{"formula": "AuS", "sg": "C2/m", "case": "hole carriers", "xc": "r2SCAN with spin–orbit coupling", "remark": "The undoped crystal's own electrons and holes change the coefficient by 10 μV/K or more up to 10¹⁸ per cm³ at 600 K and up to 10¹⁹ at 900 K, and the second set's often at heavier doping and lower temperature too. Those values, of which some even have their sign reversed, hang on the gap, and on giving electrons and holes the same relaxation time. r2SCAN usually makes a gap too narrow. HSE06 gives these bands a gap of 1.00 eV", "S at carrier concentration 1e+18 cm⁻³ and T = 600 K [μV K⁻¹]": 297, "S at carrier concentration 1e+19 cm⁻³ and T = 600 K [μV K⁻¹]": 453, "S at carrier concentration 1e+20 cm⁻³ and T = 600 K [μV K⁻¹]": 266, "S at carrier concentration 1e+21 cm⁻³ and T = 600 K [μV K⁻¹]": 112}
{"formula": "Na₂W₄O₁₃", "sg": "C2/m", "case": "electron transport", "xc": "HSE06 with spin–orbit coupling", "S at carrier concentration 1e+18 cm⁻³ and T = 600 K [μV K⁻¹]": -618, "S at carrier concentration 1e+19 cm⁻³ and T = 600 K [μV K⁻¹]": -419, "S at carrier concentration 1e+20 cm⁻³ and T = 600 K [μV K⁻¹]": -222, "S at carrier concentration 1e+21 cm⁻³ and T = 600 K [μV K⁻¹]": -46}
{"formula": "BaLaAgS₃", "sg": "Cmcm", "case": "electron transport", "xc": "r2SCAN with spin–orbit coupling", "S at carrier concentration 1e+18 cm⁻³ and T = 600 K [μV K⁻¹]": -566, "S at carrier concentration 1e+19 cm⁻³ and T = 600 K [μV K⁻¹]": -369, "S at carrier concentration 1e+20 cm⁻³ and T = 600 K [μV K⁻¹]": -182, "S at carrier concentration 1e+21 cm⁻³ and T = 600 K [μV K⁻¹]": -53}
{"formula": "ErSCl", "sg": "Pmmn", "case": "electrons", "xc": "r2SCAN with spin–orbit coupling", "S at carrier concentration 1e+18 cm⁻³ and T = 600 K [μV K⁻¹]": -693, "S at carrier concentration 1e+19 cm⁻³ and T = 600 K [μV K⁻¹]": -496, "S at carrier concentration 1e+20 cm⁻³ and T = 600 K [μV K⁻¹]": -306, "S at carrier concentration 1e+21 cm⁻³ and T = 600 K [μV K⁻¹]": -144}
{"formula": "TiSnO4", "sg": "I41md", "case": "holes", "xc": "HSE06 with spin–orbit coupling", "S at carrier concentration 1e+18 cm⁻³ and T = 600 K [μV K⁻¹]": 651, "S at carrier concentration 1e+19 cm⁻³ and T = 600 K [μV K⁻¹]": 453, "S at carrier concentration 1e+20 cm⁻³ and T = 600 K [μV K⁻¹]": 259, "S at carrier concentration 1e+21 cm⁻³ and T = 600 K [μV K⁻¹]": 98}
{"formula": "Sr₂LaNbO₆", "sg": "P2₁/c", "case": "electron transport", "xc": "HSE06 with spin–orbit coupling", "S at carrier concentration 1e+18 cm⁻³ and T = 600 K [μV K⁻¹]": -642, "S at carrier concentration 1e+19 cm⁻³ and T = 600 K [μV K⁻¹]": -446, "S at carrier concentration 1e+20 cm⁻³ and T = 600 K [μV K⁻¹]": -267, "S at carrier concentration 1e+21 cm⁻³ and T = 600 K [μV K⁻¹]": -138}
{"formula": "AlPO₄", "sg": "P2₁", "case": "electron transport", "xc": "HSE06 with spin–orbit coupling", "S at carrier concentration 1e+18 cm⁻³ and T = 600 K [μV K⁻¹]": -509, "S at carrier concentration 1e+19 cm⁻³ and T = 600 K [μV K⁻¹]": -313, "S at carrier concentration 1e+20 cm⁻³ and T = 600 K [μV K⁻¹]": -135}
{"formula": "2H-MoS2", "sg": "P63/mmc", "case": "electrons", "xc": "HSE06 with spin–orbit coupling", "S at carrier concentration 1e+18 cm⁻³ and T = 600 K [μV K⁻¹]": -717, "S at carrier concentration 1e+19 cm⁻³ and T = 600 K [μV K⁻¹]": -519, "S at carrier concentration 1e+20 cm⁻³ and T = 600 K [μV K⁻¹]": -322, "S at carrier concentration 1e+21 cm⁻³ and T = 600 K [μV K⁻¹]": -139}
{"formula": "Ba₂SrSc₂O₆", "sg": "I4/mmm", "case": "hole carriers", "xc": "r2SCAN with spin–orbit coupling", "S at carrier concentration 1e+18 cm⁻³ and T = 600 K [μV K⁻¹]": 640, "S at carrier concentration 1e+19 cm⁻³ and T = 600 K [μV K⁻¹]": 442, "S at carrier concentration 1e+20 cm⁻³ and T = 600 K [μV K⁻¹]": 247, "S at carrier concentration 1e+21 cm⁻³ and T = 600 K [μV K⁻¹]": 98}
{"formula": "IrAsS", "sg": "Pca21", "case": "electrons", "xc": "r2SCAN with spin–orbit coupling", "S at carrier concentration 1e+18 cm⁻³ and T = 600 K [μV K⁻¹]": -528, "S at carrier concentration 1e+19 cm⁻³ and T = 600 K [μV K⁻¹]": -332, "S at carrier concentration 1e+20 cm⁻³ and T = 600 K [μV K⁻¹]": -152, "S at carrier concentration 1e+21 cm⁻³ and T = 600 K [μV K⁻¹]": -63}
{"formula": "LaMoN₃", "sg": "C2/c", "case": "hole carriers", "xc": "r2SCAN with spin–orbit coupling", "S at carrier concentration 1e+18 cm⁻³ and T = 600 K [μV K⁻¹]": 798, "S at carrier concentration 1e+19 cm⁻³ and T = 600 K [μV K⁻¹]": 599, "S at carrier concentration 1e+20 cm⁻³ and T = 600 K [μV K⁻¹]": 402, "S at carrier concentration 1e+21 cm⁻³ and T = 600 K [μV K⁻¹]": 209}
{"formula": "In₇GaO₁₂", "sg": "C2/c", "case": "hole carriers", "xc": "r2SCAN with spin–orbit coupling", "remark": "The holes are so heavy that they may hop rather than move in bands, which the calculation assumes", "S at carrier concentration 1e+18 cm⁻³ and T = 600 K [μV K⁻¹]": 846, "S at carrier concentration 1e+19 cm⁻³ and T = 600 K [μV K⁻¹]": 648, "S at carrier concentration 1e+20 cm⁻³ and T = 600 K [μV K⁻¹]": 450, "S at carrier concentration 1e+21 cm⁻³ and T = 600 K [μV K⁻¹]": 253}